First-principles data

| formula | symmetry | theory | result |
|---|---|---|---|
| ZnVO3 | Cmcm | LDA | unit cell volume (20 atoms) 269.6 Å³ |
| LaIrAs2 | R-3m | PBEsol | unit cell volume (hexagonal axes, 12 atoms) 239.6 Å³ |